{"formula": "inverse spinel magnesium thioindate", "sg": "Imma", "xc": "MS2", "remark": "in the model cell's axes, which needn't be the real crystal's", "elastic stiffness c11 [GPa]": 126, "elastic stiffness c12 [GPa]": 38.0, "elastic stiffness c13 [GPa]": 64.5, "elastic stiffness c33 [GPa]": 95.1, "elastic stiffness c44 [GPa]": 41.0, "elastic stiffness c66 [GPa]": 15.5}
{"formula": "tetragonal Pd4Li4Ge", "sg": "I4/mmm", "xc": "PET-OMat-S (machine-learned potential)", "elastic stiffness c11 [GPa]": 176.7, "elastic stiffness c12 [GPa]": 36.76, "elastic stiffness c13 [GPa]": 56.05, "elastic stiffness c33 [GPa]": 100.8, "elastic stiffness c44 [GPa]": 43.89}
{"formula": "orthorhombic bismuth trisulfide", "xc": "LAK", "remark": "from a calculation that gave no moduli", "elastic stiffness c11 [GPa]": 26.1, "elastic stiffness c12 [GPa]": 14.2, "elastic stiffness c13 [GPa]": 13.6, "elastic stiffness c33 [GPa]": 43.2, "elastic stiffness c44 [GPa]": 26.3, "elastic stiffness c66 [GPa]": -1.8}
{"formula": "Sc2Pt6B", "sg": "Fm-3m", "xc": "DFT-r2SCAN", "remark": "doubtful: the cell is unstable against strain in DFT", "elastic stiffness c11 [GPa]": 251.5, "elastic stiffness c12 [GPa]": 197.0, "elastic stiffness c44 [GPa]": -78.94}
{"formula": "orthorhombic cobalt ferrite", "sg": "Imma", "xc": "vdW-DF2", "remark": "in the model cell's axes, which needn't be the real crystal's", "elastic stiffness c11 [GPa]": 238, "elastic stiffness c12 [GPa]": 106, "elastic stiffness c13 [GPa]": 126, "elastic stiffness c33 [GPa]": 222, "elastic stiffness c44 [GPa]": 60.7, "elastic stiffness c66 [GPa]": 43.2}